Simulation summary

formula, space group, method, result
Pr2Co2Al, Immm, r²SCAN, unit cell volume (Z = 2) 209.9 Å³
Mg4BiAsN6, Cm, PET-OMat-S+D3(BJ) (machine-learned potential), cell volume V (Z = 2) 318.4 Å³; volume per atom 13.27 Å³